{"compound": "Pd6AuCu", "space_group": "#123", "method": "HSE06 hybrid DFT", "K_0 [GPa]": 166}
{"compound": "LiW6CCl18", "space_group": "#1", "method": "r2SCAN+U", "K_0 [GPa]": 12}
{"compound": "Zn7CoTe8", "space_group": "#115", "method": "r2SCAN+rVV10", "K_0 [GPa]": 52}
{"compound": "La4O", "space_group": "#221", "method": "GGA-PBEsol", "K_0 [GPa]": 54}
{"compound": "Ti2Mo2C3", "space_group": "#12", "method": "r2SCAN meta-GGA", "K_0 [GPa]": 238}
{"compound": "Li3FeN2", "space_group": "Ibam", "method": "r2SCAN meta-GGA", "K_0 [GPa]": 94}
{"compound": "Hf2ZrP2", "space_group": "#127", "method": "r2SCAN meta-GGA", "K_0 [GPa]": 150}
{"compound": "pyrochlore Hg2Os2O7", "method": "r2SCAN meta-GGA", "K_0 [GPa]": 192}
{"compound": "ordered RuTe0.5Se1.5", "space_group": "#6", "method": "r2SCAN+rVV10", "K_0 [GPa]": 48}
{"compound": "PbZnF6", "space_group": "#148", "method": "r2SCAN meta-GGA", "K_0 [GPa]": 26}
{"compound": "ordered RbNa0.25Li0.75O", "space_group": "#8", "method": "r2SCAN+rVV10", "K_0 [GPa]": 35}
{"compound": "chalcopyrite BeSnP2", "method": "r2SCAN+rVV10", "K_0 [GPa]": 81}
{"compound": "perovskite Sc3AlN", "method": "r2SCAN meta-GGA", "K_0 [GPa]": 116}
{"compound": "Ta2Cr3Fe", "space_group": "R-3m", "method": "r2SCAN meta-GGA", "K_0 [GPa]": 232}
{"compound": "1T-TiSeS", "method": "r2SCAN+rVV10", "K_0 [GPa]": 39}
{"compound": "MnCr2TiSe6", "space_group": "R3", "method": "r2SCAN meta-GGA", "K_0 [GPa]": 76}
{"compound": "AgZn2InS4", "space_group": "#121", "method": "GGA-PBEsol", "K_0 [GPa]": 71}
{"compound": "chalcopyrite In0.5Ga0.5P", "space_group": "#122", "method": "r2SCAN meta-GGA", "K_0 [GPa]": 77}
{"compound": "Ti6RhSn2", "space_group": "P-62m", "method": "r2SCAN meta-GGA", "K_0 [GPa]": 128}
{"compound": "Rb2K2ZnBi2", "space_group": "R-3m", "method": "GGA-PBEsol", "K_0 [GPa]": 12}
{"compound": "Rb2HgTeS", "space_group": "#11", "method": "r2SCAN+rVV10", "K_0 [GPa]": 16}
{"compound": "Sc6IrAs2", "space_group": "#189", "method": "GGA-PBEsol", "K_0 [GPa]": 94}
{"compound": "double perovskite NaCa2IO6", "method": "r2SCAN+rVV10", "K_0 [GPa]": 94}
{"compound": "LaTi2Ni", "space_group": "P4/mmm", "method": "PET-OMat-S (machine-learned potential)", "K_0 [GPa]": 70}